{"formula": "Ti4Pt4Si3Ge", "sg": "P-43m", "xc": "DFT-r2SCAN", "unit cell volume (12 atoms) [Å³]": 204.3}